{"formula": "tetragonal barium peroxide", "xc": "DFT (LDA)", "cell volume V [Å³]": 94.25, "number of atoms in the cell": 6}